Compound	Space group	Theory	Partial DOS of N 2p states at EF per eV and N atom
GdYbRh2B2N2	P4mm	r2SCAN meta-GGA	0.10